DFT results

With r2SCAN, we obtain for InGa3S4Te2 in P1, no. 1 a cell volume V of 271.7 Å³, a number of formula units Z of 1 and a volume per atom of 27.17 Å³. With rev-vdW-DF2, we obtain for HfSnZr2S8 in P2/m, no. 10 a cell volume V (Z = 1) of 269.6 Å³ and a volume per atom of 22.46 Å³. With r2SCAN, we obtain for ThSb2 in P4/nmm, no. 129 a cell volume V of 179.0 Å³ and a number of atoms in the cell of 6. With PBEsol, we obtain for NbV2Si6 in C222, no. 21 a cell volume V (18 atoms) of 238.1 Å³.